DFT results

Compound	Symmetry	Case	Theory	Work function φ [eV]
NdGa2	P6/mmm	(0001) surface, ending in Nd over 2 Ga	DFT (r2SCAN)	3.4
AlZn2RhY4(01-12) slab	R-3m, rhombohedral	Zn termination above Y	DFT (r2SCAN)	3.0
FeMnMo(210) slab	P4122, tetragonal	-	DFT (r2SCAN)	4.1
SnPdHo(210) slab	Pnma, orthorhombic	-	DFT (r2SCAN)	3.7